| formula | space group | case | method | result |
|---|---|---|---|---|
| monoclinic Li2SnF4 | C2/m | - | r²SCAN+rVV10 | calculated Eg 2.66 eV |
| LaNi5Ge3 | Cmcm | - | DFT-r2SCAN | theoretical density 8.08 g/cc; ΔE vs. competing phases -20 meV atom⁻¹; E_coh per atom 4.83 eV/atom; DOS at EF 0.54 per eV per atom |
| Li2PbGeS4 | I-42m | - | an optimally tuned hybrid (PBE-based) | optimally tuned αSR 27.1 %; position variance ⟨r²⟩ − ⟨r⟩² of the tuning Wannier function 3.52 Å² |
| BaSrRh2Sn2 | P4/nmm | - | DFT-r2SCAN | net magnetization 0.00 μ_B/atom |
| triclinic W2Os2Al11 | P-1 | - | DFT-r2SCAN | √⟨v_F²⟩ 2.50 10⁵ m/s |
| orthorhombic Fe3VO6 | Pna21 | - | DFT-r2SCAN | highest magnetic moment on any atom 3.75 Bohr magnetons; μ_0M_s 0.00 T; min(E_non-FM) − EFM -237 meV per magnetic atom |
| rhombohedral Ba2TaSbO6 | R3 | - | DFT-r2SCAN | electron effective mass 1.36 m_0 |
| TlPb2InSe4 | Cmcm | - | r²SCAN+rVV10 | volume 30.3 Å³/atom |
| monoclinic Fe2Ge2O7 | C2/m | - | DFT-r2SCAN | ΔHf -1.68 eV/atom |
| hexagonal NaAlSi2C3 | P63/mmc | - | DFT-HSE06 | calculated Eg 2.95 eV |
| α-titanium | - | at 6 GPa | GFN1-xTB (tight binding) | lowest ω_opt(Γ) (< 0 if imaginary) 155.7 cm-1 |
| monoclinic InGaSSe | Cm | 2D form, layer count 2 | PBE+D3(BJ) | cleaving energy 0.30 J/m² |